crystal, case, method, remark, result
a-SiO (atomic ratio Si:O = 33.3:66.7), "osmium on the silicon site (OsSi), averaged over sites", DFT-HSE06, this method missed its lab check; a learned potential made the glass; HSE06 spreads holes too much in silica, "Et − EV, vertical transition +2 → +1 1.93 eV; Ec − E_vert(+2→+1) 5.56 eV; Et − EV, vertical transition +1 → 0 3.90 eV; Ec − E_vert(+1→0) 3.59 eV; Et − EV, vertical transition 0 → +1 1.45 eV; Ec − E_vert(0→+1) 6.04 eV"
a-AlO (atomic ratio Al:O = 40:60), "sodium on the aluminum site (NaAl), averaged over sites", DFT-HSE06, this method missed its lab check; a learned potential made the glass, "Et − EV, vertical transition -1 → -2 3.67 eV; Ec − E_vert(-1→-2) 1.79 eV"
a-SiNO (atomic ratio Si:N:O = 40:40:20), "selenium on the nitrogen site (SeN), averaged over sites", DFT-HSE06, this method missed its lab check in oxides; a learned potential made the glass; only 1 of 6 sites gave a value, "Et − EV, vertical transition +1 → +2 -0.32 eV; Ec − E_vert(+1→+2) 4.94 eV; Et − EV, vertical transition -1 → 0 1.06 eV; Ec − E_vert(-1→0) 3.56 eV"
a-LaSiO (atomic ratio La:Si:O = 18.2:18.2:63.6), "boron on the silicon site (BSi), averaged over sites", DFT-HSE06, this method missed its lab check; a learned potential made the glass; only 1 of 6 sites gave a value, "Et − EV, vertical transition -1 → 0 -0.14 eV; Ec − E_vert(-1→0) 6.30 eV"
amorphous HfO2, "Pb on Hf's site, mean over sites", DFT-HSE06, this method missed its lab check; a learned potential made the glass; only 1 of 5 sites gave a value, "Et − EV, vertical transition 0 → +1 -0.19 eV; Ec − E_vert(0→+1) 5.80 eV"
a-HfSiO (atomic ratio Hf:Si:O = 16.7:16.7:66.7), "electrons trapped by the film itself, averaged over sites", DFT-HSE06, this method missed its lab check; a learned potential made the glass; often inside a band, "Et − EV, vertical transition -1 → -2 6.65 eV; Ec − E_vert(-1→-2) -0.71 eV"